First-principles data

Q: What does r2SCAN give for La$_{2}$O$_{4}$ (space group Amm2, orthorhombic)?
A: The bandgap pressure coefficient α$_{P}$ is -5.6 meV/GPa, the calculated ∂E$_{g}$/∂(ln V) is 0.56 eV, the calculated volume deformation potential of the minimum direct band gap is -1.51 eV and the incompressibility K is 102 GPa.

Task: estimate the r2SCAN+rVV10 result for the barium lanthanum manganese telluride Ba$_{2}$LaMnTe$_{5}$ (space group Cmc2$_{1}$, orthorhombic).
Answer: bandgap pressure coefficient α$_{P}$ -19.6 meV/GPa, calculated ∂E$_{g}$/∂(ln V) 0.63 eV, calculated volume deformation potential of the minimum direct band gap 0.63 eV, logarithmic volume derivative of the magnetic moment 0.15 and incompressibility K 32.0 GPa

Task: estimate the r2SCAN+U result for huntite-type YFe3(BO3)4 (space group R32).
Answer: bandgap pressure coefficient α$_{P}$ 15.2 meV/GPa, calculated ∂E$_{g}$/∂(ln V) -2.65 eV, calculated volume deformation potential of the minimum direct band gap -2.68 eV, logarithmic volume derivative of the magnetic moment 0.04 and incompressibility K 174 GPa

Q: What does r2SCAN+U give for the chromium vanadium molybdenum oxide CrV$_{2}$MoO$_{6}$ (space group R3, rhombohedral)?
A: The bandgap pressure coefficient α$_{P}$ is -7.6 meV/GPa, the calculated ∂E$_{g}$/∂(ln V) is 1.67 eV, the calculated volume deformation potential of the minimum direct band gap is 2.14 eV, the logarithmic volume derivative of the magnetic moment is 0.36 and the incompressibility K is 218 GPa.